tetragonal SrRuO3 [I4/mcm, No. 140]
functional: r²SCAN
energy above hull: 6 meV/atom
cohesive energy: 5.37 eV/atom
states at Fermi level: 0.22 per eV per atom
unenhanced Sommerfeld coefficient: 2.65 mJ/(mol K²)
density: 6.48 g/cm³
lab value: SrRuO3 (Pnma): Sommerfeld coefficient 33 mJ/(mol K²); SrRuO3 (orthorhombic perovskite, Pnma): density 6518 kg/m³

Li3Pu3VS8 [R-3m]
functional: r²SCAN
energy above hull: 29 meV/atom
cohesive energy: 4.58 eV/atom
states at Fermi level: 0.49 per eV per atom
unenhanced Sommerfeld coefficient: 17.2 mJ/(mol K²)
density: 5.49 g/cm³
formation energy with spin-orbit coupling: -1.729 eV/atom

CaCu3Ni4O12 [Im-3]
functional: r²SCAN+U
energy above hull: 42 meV/atom
states at Fermi level: 0.19 per eV per atom
unenhanced Sommerfeld coefficient: 9.0 mJ/(mol K²)
density: 5.94 g/cm³

Ba2Ni2Si [R-3m, No. 166]
functional: r²SCAN+rVV10
energy above hull: 21 meV/atom
cohesive energy: 4.17 eV/atom
states at Fermi level: 0.57 per eV per atom
unenhanced Sommerfeld coefficient: 6.70 mJ/(mol K²)
density: 5.32 g/cm³

SrZn2Al4 [Cmmm, No. 65]
functional: r²SCAN
energy above hull: 43 meV/atom
cohesive energy: 2.93 eV/atom
states at Fermi level: 0.29 per eV per atom
unenhanced Sommerfeld coefficient: 4.83 mJ/(mol K²)
density: 4.04 g/cm³

Pd2ZnAl [P4/mmm, No. 123]
functional: r²SCAN
energy above hull: 7 meV/atom
cohesive energy: 4.07 eV/atom
states at Fermi level: 0.34 per eV per atom
unenhanced Sommerfeld coefficient: 3.24 mJ/(mol K²)
density: 9.01 g/cm³

Ti5Al [P-62m, No. 189]
functional: r²SCAN
energy above hull: 38 meV/atom
cohesive energy: 4.66 eV/atom
states at Fermi level: 0.74 per eV per atom
unenhanced Sommerfeld coefficient: 10.50 mJ/(mol K²)
density: 4.36 g/cm³

Sr2NiCu [P6_3/mmc, No. 194]
functional: r²SCAN+rVV10
energy above hull: 24 meV/atom
cohesive energy: 3.24 eV/atom
states at Fermi level: 0.80 per eV per atom
unenhanced Sommerfeld coefficient: 7.56 mJ/(mol K²)
density: 4.20 g/cm³